Computed values

Q: What does DFT (r2SCAN) give for the (100) surface of SrMgPdGe2 (I-4m2) (6.4 Å film) (remark: doubtful)?
A: The density of states N(E) averaged over approximately E_F ± 0.2 eV is 0.474 states/eV per atom.

Task: estimate the HISS result for GaZr2Sb3 (P-4m2).
Answer: density of states N(E) averaged over approximately E_F ± 0.2 eV 0.264 states/eV per atom

Q: What does DFT (r2SCAN) give for Al3Co4Nb (I4/mmm) ((001) in-plane biaxial strain of -1%)?
A: The density of states N(E) averaged over approximately E_F ± 0.2 eV is 0.261 states/eV per atom, the spin polarization near E_F is 53.31 %, the maximum site-projected spin moment is 0.744 μ_B, the strain energy per atom is 2.762 meV atom⁻¹ and the average in-plane normal stress (+ tensile, − compressive) is -3.421 GPa.

Task: estimate the DFT-PBEsol result for Ga2Fe6N (P4/mmm) (remark: doubtful).
Answer: density of states N(E) averaged over approximately E_F ± 0.2 eV 0.773 states/eV per atom